Simulation summary

CaLaIrGe2 (C2/m) by DFT (r2SCAN) → real dielectric function ε1(633 nm) 2.4, imaginary part of the dielectric constant at a wavelength of 633 nm 13
rhombohedral SrPt4ZnSb (No. 148) by DFT (r2SCAN) → imaginary part of the dielectric constant due to interband transitions at 0.5 eV 56, imaginary part of the dielectric constant due to interband transitions at 0.75 eV 52, imaginary part of the dielectric constant due to interband transitions at 1 eV 40, imaginary part of the dielectric constant due to interband transitions at 1.25 eV 37, imaginary part of the dielectric constant due to interband transitions at 1.5 eV 31, imaginary part of the dielectric constant due to interband transitions at 2 eV 27
LaYGeSe (R3m) by r²SCAN+rVV10 → ρ × λ (worst axis) 102 ×10⁻¹⁶ Ω m²
Co3Ir2Pt2 (C2/m), 193Ir Mössbauer spectrum by DFT (r2SCAN) → isomer shift (IS) at the Ir site relative to Ir metal 0.29 mm/s